Calculated properties

Crystal	Theory	Interface energy E_int [J m⁻²]
LaPt2 on β-Ga2O3(100)	r²SCAN	-1.66
InP(110)–AuGa interface	r²SCAN	0.65
CoSi on AlGaAs2(110)	r²SCAN	1.72
ErSi on 4H-SiC(000-1)	r²SCAN	1.98
diamond(100)–Hf₂Au interface	r²SCAN	3.04
Au5Sn on GaAs(001)	r²SCAN	0.42
H-terminated diamond(110)–ScCo interface	r²SCAN	1.29
ZrB2 on O-terminated diamond(111)	r²SCAN	-5.50